Computed values

We ran r2SCAN on orthorhombic scandium zirconium phosphide (ScZr2P) (Cmcm, orthorhombic) and found that its quadrupole coupling size (Zr) is 6.52 MHz, its highest NQR line (Zr) is 1.87 MHz, its field gradient Vzz (P) is -1.81 ×10²¹ V/m² and its field gradient's asymmetry (P) is 0.99.